At the HSE06 hybrid DFT level, FLiRaS (P4/nmm, no. 129) shows a V/N of 21.1 Å³/atom.